{"formula": "Pd13Zn3", "sg": "Amm2, no. 38", "xc": "DFT-r2SCAN", "shortest Pd–Zn distance [Å]": 2.63, "Pd–Pd nearest-neighbor distance [Å]": 2.69}